Computed values

- Ca5Zr3F22 (P2_12_12, no. 18): r²SCAN net magnetic moment 0.00 μB/formula unit